monoclinic KYSiS4 in P2_1, monoclinic / the study of doping limits (r2SCAN, against HSE06's band edges) / EC − EF at the n-type doping limit: 0.88 eV / p-type doping limit relative to the valence band maximum: 0.11 eV
Cs2KIrF6 in Fm-3m / DFT-r2SCAN / computed band-gap energy: 3.07 eV
Ba3Au4Zn2 in C2/m / DFT-r2SCAN / Ba 5d PDOS at EF (states/eV/Ba atom): 1.00 / Au 5d PDOS at EF (states/eV/Au atom): 0.054 / Zn 3d PDOS at EF (states/eV/Zn atom): 0.006
monoclinic Co-Ni-Zn compound CoNi3Zn in P2_1/m, monoclinic / DFT-r2SCAN / ωp: 5.20 eV / square root of the mean-square Fermi velocity: 3.55 ×10⁵ m/s / ρλ: 9.47 ×10⁻¹⁶ Ω m² / smallest principal plasma frequency: 5.12 eV / plasma frequency along the direction where it is highest: 5.35 eV / ρ × λ (best axis): 8.03 ×10⁻¹⁶ Ω m²